DFT results

(131) HfMoTc surface in Cmcm; r2SCAN; surface energy 2.67 J/m2